crystal; space group; case; functional; remark; result
B4 Ba1 Se7; Pmn2_1, orthorhombic; -; r2SCAN; -; "energy above the hull (EAH) 21 meV/atom; E_coh 4.28 eV per atom; density ρ 5.10 g/cm^3"
In1 Mg2 Pd4 Y1; R-3m, rhombohedral; -; r2SCAN; -; DOS at the Fermi level 0.38 per eV per atom
Cr4 Ga6 Se15; Cm, monoclinic; -; r2SCAN; -; volume per atom 24 Å^3/atom
Sc3CoAl3Ge2; P-62m; -; SCAN; -; calculated energy gap 0.0 eV
Sc2Ga2Sn; P4/mbm; -; r2SCAN; -; DOS at the Fermi level 0.35 per eV per atom
tetragonal AgInS2 (110) with a tetragonal CuAl2 (110) overlayer, lattice match 2; -; -; r2SCAN+rVV10 with HSE06 band edges; this method failed a lab check: a barrier's change between two metals on one substrate; "Schottky barrier to the conduction band -0.114 eV; Schottky barrier to the valence band 1.57 eV"
Cr1 H6 Li1 Na2; Fm-3m, cubic; -; r2SCAN; -; net spin moment 0.0 μB/atom
H1 Li1 Mn1 O5 S1; P2_1/c, monoclinic; -; r2SCAN+U; -; "maximum local spin magnetic moment μ_spin within a sphere 4.23 μB; avg. spin splitting (VBM − 1 eV to VBM) 0.017 eV; mean spin splitting ⟨ΔEs⟩ of the empty bands (lowest 1 eV) 0.008 eV; energy of the most stable non-altermagnetic spin configuration with respect to the most stable altermagnetic one 0.0 meV per magnetic atom"
Ir1 Ni3 Sn4 Sr2; P-4m2, tetragonal; -; r2SCAN; -; K0 88 GPa
ordered InP0.4As0.6; Cm, monoclinic; at 6 GPa; r2SCAN; -; lowest optical-branch frequency at the BZ center (negative for an imaginary mode) 44.44 cm^-1
Cd1 Mg2 S4 Zn1; Cm, monoclinic; -; rSCAN; -; CBM effective mass 0.22 m_e
B4 Ir1 W1; P-6m2, hexagonal; -; r2SCAN; -; "R at λ = 450 nm 43 %; R at λ = 550 nm 40 %; R at λ = 633 nm 35 %; R at λ = 650 nm 35 %"
Nb1 O4 Ru1 (100) surface; I4_1md, tetragonal; -; r2SCAN; -; WF 5.9 eV
Co1 Hf1 Ni1 Zr1; Amm2, orthorhombic; -; r2SCAN; -; "DOS at the Fermi level (SOC included) 0.70 per eV per atom; E_coh (SOC) 5.57 eV per atom"
Bi2 Se6 Sr3; R-3m, rhombohedral; -1.2% uniaxial strain along [1-100]; r2SCAN+D3(BJ); -; volume per atom 30 Å^3/atom
Ag1 Al2 Ba1; R-3m, rhombohedral; -; r2SCAN; -; "optical dielectric constant (real part, 633 nm) 0.76; dielectric loss factor ε″ at 633 nm wavelength 9.9"